Calculated properties

HSE06 predicts that Ag₃CrO₆ [Cmc2₁, #36] has a computed band gap in one spin channel of 1.99 eV.
HSE06 predicts that Cs3Cu2MnCl8 [P21/m] has a computed band gap in one spin channel of 5.13 eV.
HSE06 gives Mn₂FeO₅ [Cmcm, #63] a computed band gap in one spin channel of 4.61 eV.
HSE06 predicts that Cu2MgAlS4 [I-42m] has a computed band gap in one spin channel of 3.70 eV.